Simulation summary

We ran DFT-r2SCAN on FePt12Zn3 [P4/mmm] and found that its states at the Fermi level per eV per atom of its element (Fe 3d) is 0.41, its states at the Fermi level per eV per atom of its element (Pt 5d) is 0.81 and its states at the Fermi level per eV per atom of its element (Zn 3d) is 0.016.